DFT results

Task: estimate the LDA result for CuAgCdSnS4 (I-4).
Answer: unit cell volume 346.1 Å³ and number of formula units Z 2

Q: What does HSEsol give for Rh7In (Fm-3m)?
A: The volume of the conventional unit cell is 441.4 Å³, the number of atoms in the cell is 32 and the volume per atom is 13.79 Å³.

Task: estimate the r²SCAN result for Hf6Sb2N (P2_12_12).
Answer: unit cell volume 370.8 Å³ and number of atoms in the cell 18

Q: What does PBEsol give for Al3In3P2Bi3Sb (Pmm2)?
A: The unit-cell volume (12 atoms) is 357.0 Å³.

Q: What does r²SCAN+U give for Fe5(OH)3F7 (Cm)?
A: The cell volume V (Z = 2) is 379.8 Å³ and the volume per atom is 10.55 Å³.

Q: What does PBEsol+D3 give for BaAl2Ge2O8 (P-3)?
A: The cell volume is 201.8 Å³ and the number of formula units Z is 1.

Task: estimate the MACE-MPA-0 (machine-learned potential) result for GST (Ge2Sb2Te5) (Cm).
Answer: volume of the conventional unit cell (Z = 2) 584.5 Å³

Q: What does r²SCAN give for neodymium phosphide (NdP) (Fm-3m)?
A: The unit cell volume is 206.2 Å³ and the number of formula units Z is 4.

Task: estimate the r²SCAN result for TiNiSi-type HoPdAl.
Answer: cell volume V 232.9 Å³ and number of formula units Z 4

Task: estimate the r²SCAN result for NaSr3Be3(BO3)3F4 (R3m).
Answer: unit cell volume (hexagonal axes) 800.4 Å³ and number of formula units Z 3

Task: estimate the r²SCAN result for MnNi2Pt (P4/mmm).
Answer: unit cell volume (4 atoms) 50.20 Å³

Task: estimate the PBEsol result for Mn2Co21B6 (Fm-3m).
Answer: unit cell volume 1083 Å³ and number of atoms in the cell 116

Task: estimate the PET-OMAD-S (machine-learned potential) result for B2 RuZr.
Answer: unit-cell volume 33.69 Å³, number of formula units Z 1 and volume per atom 16.84 Å³

Task: estimate the LDA result for perovskite cesium cadmium fluoride.
Answer: unit cell volume (5 atoms) 84.55 Å³ and volume per atom 16.91 Å³

Task: estimate the PBE result for cubic perovskite barium stannate.
Answer: volume of the unit cell 72.74 Å³ and number of atoms in the cell 5

Q: What does r²SCAN0 give for calcite-type gallium borate (R-3c)?
A: The conventional cell volume (hexagonal axes, 30 atoms) is 251.7 Å³ and the volume per atom is 8.390 Å³.

Task: estimate the r²SCAN result for TiTa4Al3 (I4/mcm).
Answer: volume of the conventional unit cell 537.3 Å³ and number of atoms in the cell 32

Q: What does r²SCAN+rVV10 give for ZrTi2Se6 (P-31m)?
A: The volume of the conventional unit cell (Z = 1) is 209.6 Å³.

Q: What does SevenNet-l3i5 (machine-learned potential) give for antifluorite rubidium sulfide?
A: The unit cell volume (Z = 4) is 486.2 Å³.

Q: What does HSE06 give for La2CuSbS5 (Ima2)?
A: The unit cell volume (36 atoms) is 773.8 Å³.

Q: What does MACE-MPA-0 (machine-learned potential) give for MoWIrCu (F222)?
A: The cell volume is 231.7 Å³, the number of atoms in the cell is 16 and the volume per atom is 14.48 Å³.

Task: estimate the r²SCAN result for Zr5Rh (C2/m).
Answer: unit-cell volume 254.6 Å³ and number of formula units Z 2

Q: What does MACE-MPA-0 (machine-learned potential) give for TiPd5 (Cmmm)?
A: The unit cell volume (12 atoms) is 183.5 Å³ and the volume per atom is 15.29 Å³.

Q: What does MACE-MPA-0 (machine-learned potential) give for cubic zirconia (Fm-3m)?
A: The cell volume V (12 atoms) is 137.2 Å³.

Q: What does r²SCAN+D4 give for NO3Br (P21/m)?
A: The cell volume V is 169.9 Å³ and the number of atoms in the cell is 10.

Q: What does PBEsol give for CsHO (Cmc2_1)?
A: The unit-cell volume (12 atoms) is 209.7 Å³.

Task: estimate the r²SCAN+D3(BJ)-ATM result for CaInO6I (P312).
Answer: cell volume (9 atoms) 121.5 Å³

Q: What does r²SCAN give for Sr4O(PO4)2 (I-42m)?
A: The cell volume V is 463.5 Å³, the number of formula units Z is 2 and the volume per atom is 15.45 Å³.

Task: estimate the PET-OMAD-S (machine-learned potential) result for SrAlGeH (P3m1).
Answer: cell volume (Z = 1) 74.89 Å³

Q: What does r²SCAN give for niobium monosulfide (NbS) (Pm-3m)?
A: The cell volume V (Z = 3) is 111.9 Å³.

Q: What does r²SCAN+rVV10 give for Sn2Sb2Se5 (C2/m)?
A: The cell volume (Z = 2) is 503.6 Å³ and the volume per atom is 27.98 Å³.

Task: estimate the AM05 result for KSe8 (I4/mmm).
Answer: unit cell volume (18 atoms) 641.0 Å³